Crystal	Space group	Case	Method	Remark	Result
ZrTiO4	P2/c	F on O's site, site 4g at 0.24 0.08 0.59, in the growth that favours it most	r²SCAN with HSE06 band edges	further charges may be stable	formation energy at the VBM for charge state +1 -3.58 eV; formation energy at the VBM for charge state 0 0.32 eV
(111)-oriented Al2Ga3Sc surface	P-4m2	-	DFT (r2SCAN)	-	surface energy σ 0.88 J m⁻²